Simulation summary

the Zr-Zn-In-Al compound Zr$_2$Zn$_2$InAl (P$\bar{6}$m2) was studied in r2SCAN, where its magnitude of C$_Q$(In) equals 164 MHz, its highest NQR transition frequency for In equals 27.4 MHz, its Al-site V$_{zz}$ equals 1.86 ×10²¹ V/m², its EFG asymmetry parameter η at the Al site equals 0.00, its magnitude of C$_Q$(Al) equals 6.60 MHz and its highest NQR transition frequency for Al equals 1.98 MHz.